Simulation summary

| Crystal | Space group | Method | Result |
|---|---|---|---|
| Pt4La2SbAs3 | P-4m2 | r²SCAN | energy above hull 116 meV/atom; cohesive energy 5.15 eV/atom; states at Fermi level 0.29 per eV per atom; unenhanced Sommerfeld coefficient 6.7 mJ/(mol K²); density 11.28 g/cm³; formation energy with spin-orbit coupling -0.950 eV/atom |
| InRhCa2 | Cm | r2SCAN+rVV10 | energy above hull 154 meV/atom; cohesive energy 3.59 eV/atom; states at Fermi level 0.59 per eV per atom; unenhanced Sommerfeld coefficient 5.60 mJ/(mol K²); density 4.70 g/cm³ |
| Mg2PtAl3 | P63/mmc | r²SCAN | energy above hull 0.0 meV/atom; cohesive energy 3.86 eV/atom; states at Fermi level 0.27 per eV per atom; unenhanced Sommerfeld coefficient 3.78 mJ/(mol K²); density 5.31 g/cm³; formation energy with spin-orbit coupling -0.537 eV/atom |
| PdNi3Ti2HfAs4 | Pm | r²SCAN | energy above hull 27 meV/atom; cohesive energy 4.87 eV/atom; states at Fermi level 0.18 per eV per atom; unenhanced Sommerfeld coefficient 4.7 mJ/(mol K²); density 8.39 g/cm³; formation energy with spin-orbit coupling -0.758 eV/atom |